We ran r2SCAN on EuDyCuS3 (space group Pnma, No. 62) (remark: 4f levels left out) and found that its theoretical E_g is 0.2 eV. When Pt5Zn2Si (space group Pbam, No. 55) is calculated with r2SCAN, the real dielectric function ε_1(633 nm) is -10 and the optical dielectric constant (imaginary part, 633 nm) is 23. When WTeSe/MoTe2 bilayer is calculated with HSE06 with r2SCAN's spin-orbit shift, the theoretical energy gap of MoTe2 is 1.37 eV and the theoretical energy gap of WTeSe is 1.49 eV. When Nb2MoTe6 (space group C2/m, No. 12) is calculated with r2SCAN+rVV10, the total DOS at the Fermi energy calculated with SOC is 0.29 per eV per atom. We ran r2SCAN on MgIrCuZn (space group Pmmm, No. 47) and found that its B_0 is 149 GPa. We ran r2SCAN+rVV10 shifted to the HSE06 gap on C5H12F5N2P (space group Cc, No. 9) and found that its direct absorption edge (α = 1 μm⁻¹) is 5.02 eV, its theoretical optical absorption onset relative to E_g is 0.08 eV, its direct absorption edge (α = 10 μm⁻¹) is 5.04 eV, its linear absorption coefficient (direct transitions, 589 nm) is 0.00 per μm and its ideal solar conversion efficiency of a 0.5 micron thick PV cell without phonon-assisted absorption is 0.0 %. When beta-CsSb (space group P21/c) is calculated with r2SCAN+rVV10 shifted to the HSE06 gap, the theoretical optical absorption onset relative to E_g is 0.11 eV, the direct absorption edge (α = 10 μm⁻¹) is 1.95 eV, the linear absorption coefficient (direct transitions, 589 nm) is 13 per μm and the ideal solar conversion efficiency of a 0.5 micron thick PV cell without phonon-assisted absorption is 29.6 %. When N substituting for O in WO2Cl2 (space group Pmc21, No. 26) (on the 2a site, fractional coordinates 0, 0.49, 0.48) is calculated with DD-RSH-CAM (remark: further charges may be stable), the E(+3/+2) - E_VBM is 1.70 eV, the E_CBM - E(+3/+2) is 2.94 eV, the E(+2/−1) - E_VBM is 2.46 eV and the E_CBM - E(+2/−1) is 2.18 eV. We ran r2SCAN+rVV10 on Rb2PbBr4 (space group Pbam) and found that its energy above the convex hull is 11 meV/atom, its cohesive energy per atom is 3.13 eV per atom, its density ρ is 4.36 g/cm^3 and its heat of formation with spin-orbit effects included is -1.558 eV per atom. We ran r2SCAN on Y5Pt6 (space group Cmmm, No. 65) and found that its atomic volume is 22 Å3/atom. When Ca3CoO6 (space group C2/m, No. 12) is calculated with PBEsol, the frequency of the lowest Γ-point optical mode (negative values denote imaginary frequencies) is 11.11 1/cm. When BaGaSbS4 (space group P21/m, No. 11) is calculated with r2SCAN and r2SCAN+rVV10, the total (electronic + ionic) dielectric constant is 16. We ran HSE06 on Bi2PdO4 (space group P4/ncc) and found that its theoretical E_g is 1.5 eV. When HoYN2 (space group R-3m, No. 166) is calculated with HSE06 (remark: 4f levels left out), the theoretical E_g is 1.0 eV. When K3NaU3S8 (space group R-3m) is calculated with r2SCAN+rVV10, the total magnetic moment per atom is 0.4 μB per atom. We ran r2SCAN on Rh2IrZn5 (space group I4/mmm) and found that its reflectance at 450 nm is 54 %, its reflectance at 550 nm is 59 %, its reflectance at 633 nm is 58 % and its reflectance at 650 nm is 58 %.